Q: What does PBE0-1/3 give for GeLi2SSe2 (No. 36)?
A: The calculated minimum direct band gap is 4.293 eV.

Task: estimate the AM05 result for In2Al3As3P2 (R3m) (at 1.5 GPa).
Answer: calculated minimum direct band gap 1.537 eV

Q: What does DD-r²SCANH+SOC give for C5H3BrN2O2 (No. 1) (under 4 GPa pressure)?
A: The calculated minimum direct band gap is 4.204 eV and the median energy of optical transitions is 9.466 eV.

Task: estimate the HSE06 result for Y2SnTe4 (Cm) (at 1.5 GPa).
Answer: calculated minimum direct band gap 1.092 eV and harmonic average of the effective mass of holes over crystal directions 0.646 mₑ